Calculated properties

Within PBEsol, MgZn4STe4 (I-4m2) is found to have a conventional cell volume of 540.1 Å³, a number of formula units Z of 2 and a volume per atom of 27.01 Å³.
Co₃Fe (Pm3̄m, No. 221) was studied in PET-OMat-S (machine-learned potential), where its volume of the conventional unit cell equals 44.24 Å³ and its number of atoms in the cell equals 4.
Within r2SCAN, CsRbCd₂Al₂Te₆ (C2/c, No. 15) is found to have a cell volume of 3658 Å³, a number of formula units Z of 8 and a volume per atom of 38.10 Å³.
NiCu₆Au (P4/mmm, No. 123) was studied in r2SCAN, where its cell volume (8 atoms) equals 96.64 Å³ and its volume per atom equals 12.08 Å³.
Within r2SCAN, Hg₂Cd₂ZnTe₅ (C2, No. 5) is found to have a volume of the conventional unit cell (20 atoms) of 677.2 Å³ and a volume per atom of 33.86 Å³.
Within PBEsol, OsO2 (P42/mnm) is found to have a unit cell volume of 63.83 Å³, a number of atoms in the cell of 6 and a volume per atom of 10.64 Å³.
Within r2SCAN, ZrRuRhAl (F4̄3m, No. 216) is found to have a unit cell volume of 246.2 Å³ and a number of formula units Z of 4.
Within rVV10, vulcanite CuTe is found to have a unit cell volume of 94.54 Å³ and a number of atoms in the cell of 4.
Within SCAN, CoV₂ (Fm3̄m, No. 225) is found to have a unit-cell volume (12 atoms) of 165.5 Å³ and a volume per atom of 13.79 Å³.
MnClF2 (P4/mbm) was studied in r²SCAN+U, where its unit cell volume equals 138.0 Å³ and its number of atoms in the cell equals 8.
Mg₂GaTaO₆ (R3, No. 146) was studied in HSE06, where its unit cell volume (hexagonal axes) equals 311.4 Å³ and its number of atoms in the cell equals 30.
Within r2SCAN, ThZnAsN (R3̄m, No. 166) is found to have a unit cell volume (hexagonal axes, Z = 6) of 459.8 Å³.